{"formula": "Cd4TeSe2S", "sg": "I-42m", "case": "(110) surface", "xc": "band alignment in G0W0 (on r²SCAN's bands)", "surface ionisation energy by G0W0 [eV]": 6.71, "surface electron affinity by G0W0 at the most stable face [eV]": 4.94}